Computed values

Within r2SCAN+rVV10, the TiN (001)/MoN (10−10) interface is found to have a work of interfacial separation per unit area of 2.63 J m-2, an interfacial work of adhesion (bounded above by 2γ of the metal) of 2.63 J m-2 and an interface distance d_int of 2.07 angstrom.
Within r2SCAN+rVV10, I-42d ZnSnAs2(110) on P42/mnm MgF2(101), fit 2 is found to have an interface separation energy of 0.272 J m-2, a minimum distance across the interface d_min of 2.29 angstrom and a potential step due to the interface dipole of -0.0438 eV.
Within r2SCAN+rVV10, the Ag (001)/Al2SiO5 (001) interface (remark: this method failed a lab check: a work of adhesion's change between two substrates) is found to have a work of interfacial separation per unit area of 0.74 J m-2, an interfacial work of adhesion (bounded above by 2γ of the metal) of 0.74 J m-2 and an equilibrium contact angle of 115 deg.
Within r2SCAN+rVV10, bcc Li (110) on top of hexagonal MoC (11-20) is found to have an interface separation energy of 2.42 J m-2, a minimum distance across the interface d_min of 2.24 angstrom and a contact potential difference Φ(Li) − Φ(MoC) of -1.03 eV.
Within r2SCAN+rVV10, orthorhombic Mg2SiO4 (101) on top of orthorhombic SrN6 (001) is found to have an interface separation energy of 1.03 J m-2, a minimum distance across the interface d_min of 2.13 angstrom and a potential step due to the interface dipole of -1.12 eV.
hexagonal Na3P (10-11) on top of rhombohedral MgCN2 (01-12) was studied in r2SCAN+rVV10, where its interface separation energy equals 0.392 J m-2, its minimum distance across the interface d_min equals 2.44 angstrom and its potential step due to the interface dipole equals -0.667 eV.
Within r2SCAN+rVV10, h-YInO3 (11-20) on top of trigonal PtS2 (0001) is found to have an interface separation energy of 0.45 J m-2, a minimum distance across the interface d_min of 2.64 angstrom and a potential step due to the interface dipole of 0.31 eV.
Within r2SCAN+rVV10, rhombohedral InSe (0001) on top of hexagonal CdS (10-10) is found to have an interface separation energy of 0.331 J m-2, a minimum distance across the interface d_min of 3.01 angstrom and a potential step due to the interface dipole of -0.821 eV.
orthorhombic As2SO6 (001) on top of orthorhombic SiS2 (100) was studied in r2SCAN+rVV10, where its interface separation energy equals 0.112 J m-2, its minimum distance across the interface d_min equals 3.08 angstrom and its potential step due to the interface dipole equals 0.0522 eV.
I4/mcm W5Si3(101) on P-31m Ta2N(10-10) was studied in r2SCAN+rVV10, where its interface separation energy equals 5.15 J m-2, its minimum distance across the interface d_min equals 2.10 angstrom and its contact potential difference Φ(W5Si3) − Φ(Ta2N) equals 0.126 eV.
Within r2SCAN+rVV10, tetragonal TiAl (101) on top of tetragonal Mo5Si3 (101) is found to have an interface separation energy of 4.19 J m-2, a minimum distance across the interface d_min of 2.57 angstrom and a contact potential difference Φ(TiAl) − Φ(Mo5Si3) of -0.08 eV.
Within r2SCAN+rVV10, β-KBiS2 (10-14) on top of tetragonal AlInP2 (100) [zincblende (110)] is found to have an interface separation energy of 0.84 J m-2, a minimum distance across the interface d_min of 2.31 angstrom and a potential step due to the interface dipole of -1.76 eV.
Within r2SCAN+rVV10, cubic ZnSe (100) on top of emplectite BiCuS2 (001) is found to have an interface separation energy of 0.42 J m-2, a minimum distance across the interface d_min of 2.34 angstrom and a potential step due to the interface dipole of 0.33 eV.
Within r2SCAN+rVV10, Pm-3m KMnF3(110) on P-43m Cu3TaSe4(110) is found to have an interface separation energy of 0.643 J m-2, a minimum distance across the interface d_min of 1.96 angstrom and a potential step due to the interface dipole of 0.342 eV.
the Cu (111)/Y2O3 (110) interface was studied in r2SCAN+rVV10 (remark: this method failed a lab check: a work of adhesion's change between two substrates), where its work of interfacial separation per unit area equals 1.13 J m-2, its interfacial work of adhesion (bounded above by 2γ of the metal) equals 1.13 J m-2 and its equilibrium contact angle equals 113 deg.
Within r2SCAN+rVV10, R-3m PdCoO2(0001) on Fm-3m CaO(100) (remark: this method failed a lab check: work of separation) is found to have an interface separation energy of 1.61 J m-2.
Within r2SCAN+rVV10, monoclinic SrAl4O7 (100) on top of rhombohedral Sb2TeSe2 (0001) is found to have an interface separation energy of 0.31 J m-2 and a minimum distance across the interface d_min of 3.10 angstrom.
Within r2SCAN+rVV10, cubic HfN (100) on top of cubic TiN (100), fit 2 is found to have an interface separation energy of 1.53 J m-2, a minimum distance across the interface d_min of 2.31 angstrom and a contact potential difference Φ(HfN) − Φ(TiN) of -0.590 eV.
trigonal Sb2Te (0001) on top of hexagonal Ti5Si3 (0001) was studied in r2SCAN+rVV10, where its interface separation energy equals 2.10 J m-2, its minimum distance across the interface d_min equals 2.75 angstrom and its contact potential difference Φ(Sb2Te) − Φ(Ti5Si3) equals 1.42 eV.
NiAl(110) on LiF(110) (rock salt structure) was studied in r2SCAN+rVV10 (remark: this method failed a lab check: a work of adhesion's change between two substrates), where its work of interfacial separation per unit area equals 0.62 J m-2, its interfacial work of adhesion (bounded above by 2γ of the metal) equals 0.62 J m-2 and its equilibrium contact angle equals 134 deg.
P63mc MoN(11-20) on I4/mmm TiAl3(112) was studied in r2SCAN+rVV10, where its interface separation energy equals 3.77 J m-2, its minimum distance across the interface d_min equals 2.03 angstrom and its contact potential difference Φ(MoN) − Φ(TiAl3) equals -0.01 eV.
fcc Rh (111) on top of cubic Cs2SnCl6 (111) was studied in r2SCAN+rVV10 (remark: this method failed a lab check: work of separation), where its interface separation energy equals 0.903 J m-2.
Within r2SCAN+rVV10, hexagonal Sc2O2S (0001) on top of tetragonal LuVO4 (100) is found to have an interface separation energy of 1.02 J m-2, a minimum distance across the interface d_min of 2.08 angstrom and a potential step due to the interface dipole of -0.76 eV.
hexagonal Ti (0001) on top of 4H SiC (10-10) was studied in r2SCAN+rVV10 (remark: this method failed a lab check: work of separation), where its interface separation energy equals 4.69 J m-2.